Simulation summary

| formula | symmetry | theory | result |
|---|---|---|---|
| Bi2F8Zn | #12 | r²SCAN | electron Frohlich coupling 6.42; hole Frohlich coupling 6.26; mean longitudinal polar phonon 49 meV |
| Mg2N2Zn | #139 | r²SCAN | electron Frohlich coupling 0.757; electron polaron binding 53 meV; electron polaron mass 0.49 m_e; hole Frohlich coupling 1.42; hole polaron binding 101 meV |
| CaN2Ti | #59 | r²SCAN | electron Frohlich coupling 1.01; electron polaron binding 68 meV; electron polaron mass 0.50 m_e; hole Frohlich coupling 1.18; hole polaron binding 79 meV; hole polaron mass 0.76 m_e |
| As2O6Sr | #193 | r²SCAN | electron Frohlich coupling 2.04; electron polaron binding 138 meV; electron polaron mass 0.72 m_e; mean longitudinal polar phonon 66 meV |